r2SCAN meta-GGA run on tetragonal CdLi2O4Pb (I-42m, no. 121) finished: ab-plane effective electron mass = 0.26 m_e, effective electron mass in the c direction = 0.27 m_e
r2SCAN meta-GGA run on monoclinic AgO6ScSi2 (C2/c, no. 15) finished: electron m* at 28° relative to [101] = 0.45 m_e, electron m* at 6° relative to [10−1] = 0.53 m_e, electron effective mass along the b axis = 0.55 m_e
r2SCAN+rVV10 run on monoclinic Cl7Hg3Rb (C2/m, no. 12) finished: electron m* at 13° relative to [10−1] = 0.30 m_e, electron effective mass along the b axis = 0.67 m_e, electron m* at 4° relative to [101] = 0.87 m_e
r2SCAN meta-GGA run on rhombohedral Gd2H4S (R-3m, no. 166) finished: ab-plane effective electron mass = 1.9 m_e, effective electron mass in the c direction = 0.66 m_e
r2SCAN meta-GGA run on orthorhombic MgO4Tl2 (Imma, no. 74) finished: effective electron mass in the c direction = 0.15 m_e, electron effective mass along the b axis = 0.17 m_e, electron effective mass along the a axis = 0.18 m_e
r2SCAN+U run on monoclinic Br8K2NaU (P2/m, no. 10) finished: electron m* at 4° relative to [101] = 4.3 m_e, electron m* at 4° relative to [10−1] = 36 m_e